Calculated properties

formula & space group & theory & result \\
\hline
La$_{2}$NSeF & No. 12 & HSE06 & unit cell volume (20 atoms) 442.9 Å³ \\
Ru$_{6}$ZrSi$_{4}$ & No. 187 & MACE-MPA-0 (machine-learned potential) & unit cell volume (11 atoms) 157.6 Å³ \\